Computed values

Formula & Case & Theory & Remark & Result \\
\hline
amorphous HfAl2O5 & F on O's site & HSE06 & this method missed its lab check; a learned potential made the glass; only 3 of 6 sites gave a value & site-to-site standard deviation of the vertical transition level (0 → +1) relative to the valence band maximum 1.16 eV \\
a-SiO$_{2}$ & point defect C$_\text{O}$ & HSE06 & this method missed its lab check; a learned potential made the glass; HSE06 spreads holes too much in silica; often inside a band & site-to-site standard deviation of the vertical transition level (+1 → +2) relative to the valence band maximum 0.59 eV; site-to-site standard deviation of the vertical transition level (-1 → -2) relative to the valence band maximum 0.78 eV \\
amorphous ZrSiO4 & Ti on Zr's site & HSE06 & this method missed its lab check; a learned potential made the glass & site-to-site standard deviation of the vertical transition level (+1 → 0) relative to the valence band maximum 0.33 eV; site-to-site standard deviation of the vertical transition level (0 → -1) relative to the valence band maximum 0.22 eV; site-to-site standard deviation of the vertical transition level (-1 → 0) relative to the valence band maximum 0.37 eV \\
a-Y$_{2}$O$_{3}$ & point defect Co$_\text{Y}$ & HSE06 & this method missed its lab check; a learned potential made the glass & site-to-site standard deviation of the vertical transition level (+1 → 0) relative to the valence band maximum 0.28 eV; site-to-site standard deviation of the vertical transition level (0 → -1) relative to the valence band maximum 0.31 eV; site-to-site standard deviation of the vertical transition level (-1 → 0) relative to the valence band maximum 0.24 eV; site-to-site standard deviation of the vertical transition level (-2 → -1) relative to the valence band maximum 0.17 eV \\
a-La$_{2}$O$_{3}$ & point defect P$_\text{La}$ & HSE06 & this method missed its lab check; a learned potential made the glass & site-to-site standard deviation of the vertical transition level (0 → +1) relative to the valence band maximum 0.09 eV \\
a-Si$_{4}$N$_{2}$O$_{5}$ & point defect Os$_\text{Si}$ & HSE06 & this method missed its lab check in oxides; a learned potential made the glass; HSE06 spreads holes too much in silica; often inside a band & site-to-site standard deviation of the vertical transition level (+1 → +2) relative to the valence band maximum 0.08 eV; site-to-site standard deviation of the vertical transition level (-1 → -2) relative to the valence band maximum 0.48 eV \\
a-TeO$_{2}$ & point defect S$_\text{O}$ & HSE06 & this method missed its lab check; a learned potential made the glass; only 2 of 6 sites gave a value & site-to-site standard deviation of the vertical transition level (+1 → +2) relative to the valence band maximum 0.12 eV \\
a-HfSiO$_{4}$ & point defect Nb$_\text{Si}$ & HSE06 & this method missed its lab check; a learned potential made the glass & site-to-site standard deviation of the vertical transition level (+1 → 0) relative to the valence band maximum 0.16 eV; site-to-site standard deviation of the vertical transition level (0 → +1) relative to the valence band maximum 0.28 eV; site-to-site standard deviation of the vertical transition level (-1 → 0) relative to the valence band maximum 0.86 eV \\
a-Hf$_{2}$Si$_{2}$N$_{2}$O$_{5}$ & point defect Zn$_\text{Si}$ & HSE06 & this method missed its lab check in oxides; a learned potential made the glass; only 3 of 6 sites gave a value & site-to-site standard deviation of the vertical transition level (-2 → -1) relative to the valence band maximum 0.08 eV \\
a-Si$_{3}$N$_{4}$ & point defect C$_\text{N}$ & HSE06 & this method missed its lab check in oxides; a learned potential made the glass; only 2 of 6 sites gave a value & site-to-site standard deviation of the vertical transition level (+1 → +2) relative to the valence band maximum 0.34 eV; site-to-site standard deviation of the vertical transition level (0 → +1) relative to the valence band maximum 0.59 eV \\